| Formula | Space group | Functional | 300 K volume [Å3/atom] | ρ(300 K) [g/cm3] | Static bulk modulus [GPa] | Volumetric elastic modulus at 0 K [GPa] | Volumetric elastic modulus at 300 K [GPa] | Constant-pressure heat capacity at 300 K [J/(mol K)] | experimental value |
|---|---|---|---|---|---|---|---|---|---|
| beta1-Cu3Al | Fm-3m | r2SCAN meta-GGA | 12.28 | 7.36 | 151 | 147 | 141 | 96.4 | Cu3Al (phase not stated): heat capacity 97.24 J/(mol K) (290 to 373 K, mean over 17-100 C) |
| CdHgTe2 | P3m1 | r2SCAN+rVV10 | 34.84 | 6.77 | 43 | 42 | 42 | 98.0 | - |